- Zr2HfN (space group Immm): mBEEF volume of the unit cell (Z = 2) 142.2 Å³
- RbZnSb (space group P$\bar{6}$m2): r2SCAN+rVV10 volume of the unit cell 98.82 Å³, number of atoms in the cell 3, volume per atom 32.94 Å³
- WB$_6$ (space group C222$_1$): PBE volume of the unit cell (Z = 4) 219.8 Å³, volume per atom 7.850 Å³
- TaSTe (space group F$\bar{4}$3m): HSE06 volume of the unit cell 1176 Å³, number of atoms in the cell 48
- MnPd$_2$Pt (space group P4/mmm): MS-B86bl volume of the unit cell 58.55 Å³, number of formula units Z 1
- CrCo$_2$Ga (space group I4/mmm): HSE06 (remark: doubtful) volume of the unit cell (8 atoms) 108.5 Å³, volume per atom 13.56 Å³
- Ac$_3$Pt$_4$Ge$_4$ (space group Pmmm): r2SCAN volume of the unit cell 251.0 Å³, number of formula units Z 1, volume per atom 22.82 Å³
- ordered Cd$_{0.6}$Hg$_{0.4}$Te (space group I$\bar{4}$m2): r2SCAN volume of the unit cell 707.3 Å³, number of atoms in the cell 20
- ordered Sr$_{0.75}$Ca$_{0.25}$VO$_3$ (space group P2/m): r2SCAN+U volume of the unit cell 226.8 Å³, number of atoms in the cell 20
- W$_3$TaS$_2$Se$_6$ (space group P3m1): PBE+D3(BJ) volume of the unit cell 234.5 Å³, number of formula units Z 1, volume per atom 19.55 Å³
- CsBaSrO$_6$I (space group R3): SevenNet-0 (machine-learned potential) volume of the unit cell (hexagonal axes, 30 atoms) 586.3 Å³, volume per atom 19.54 Å³
- MgZn$_4$InAlO$_8$ (space group P2/m): r2SCAN volume of the unit cell 345.3 Å³, number of atoms in the cell 30
- antiperovskite Ca3SnO (space group Pm-3m): PBE volume of the unit cell (5 atoms) 114.9 Å³
- strontium lanthanum scandium nitride (Sr₃LaScN₄) (space group P2₁/c, no. 14): r2SCAN+rVV10 volume of the unit cell (36 atoms) 684.7 Å³
- Pb$_5$HgSe$_6$ (space group C2/m): GFN1-xTB (tight binding) volume of the unit cell (Z = 2) 611.9 Å³
- CuMgNiO$_4$ (space group P$\bar{1}$): r2SCAN+U volume of the unit cell (Z = 2) 139.7 Å³, volume per atom 9.980 Å³